Simulation summary

* ZrNi3Ga2 in P6_3/mmc: r²SCAN quadrupole coupling size (Ga) 19.6 MHz, highest NQR line (Ga) 9.78 MHz
* C19H20INO3 in P1: r2SCAN+rVV10 quadrupole coupling size (I) 143 MHz, highest NQR line (I) 41.7 MHz
* CsLaTiS4 in P2_12_12_1: r2SCAN+rVV10 quadrupole coupling size (La) 31.4 MHz, highest NQR line (La) 6.45 MHz, field gradient Vzz (Ti) -3.26 ×10²¹ V/m², field gradient's asymmetry (Ti) 0.84, quadrupole coupling size (Ti) 19.5 MHz, highest NQR line (Ti) 3.85 MHz
* ordered SrAg2Sn1.5Ge0.5 in P-4m2: r²SCAN quadrupole coupling size (Ge) 40.3 MHz, highest NQR line (Ge) 6.72 MHz
* BaAuZn2Ga in I4mm: r²SCAN quadrupole coupling size (Zn) 8.03 MHz, highest NQR line (Zn) 2.25 MHz, field gradient Vzz (Ga) 3.50 ×10²¹ V/m², field gradient's asymmetry (Ga) 0.00, quadrupole coupling size (Ga) 14.5 MHz, highest NQR line (Ga) 7.23 MHz
* Sr2Sc2Si2O in I4/mmm: r²SCAN quadrupole coupling size (Sc) 8.74 MHz, highest NQR line (Sc) 1.76 MHz, field gradient Vzz (Si) 0.00 ×10²¹ V/m², field gradient Vzz (O) -0.39 ×10²¹ V/m², field gradient's asymmetry (O) 0.00, quadrupole coupling size (O) 0.241 MHz
* CaCuGe2O6 in C2/c: r²SCAN quadrupole coupling size (Cu) 119 MHz, highest NQR line (Cu) 59.5 MHz, field gradient Vzz (Ge) -10.0 ×10²¹ V/m², field gradient's asymmetry (Ge) 0.86, quadrupole coupling size (Ge) 47.5 MHz, highest NQR line (Ge) 7.42 MHz
* ZrTiSi in P4/nmm: r²SCAN quadrupole coupling size (Ti) 11.2 MHz, highest NQR line (Ti) 2.38 MHz, field gradient Vzz (Si) -0.60 ×10²¹ V/m², field gradient's asymmetry (Si) 0.49